First-principles data

crystal; symmetry; functional; resistivity at 300 K of a square wire 8 nm wide [μΩ cm]
K7LiTe; P-6m2; GGA-PBEsol; 24.8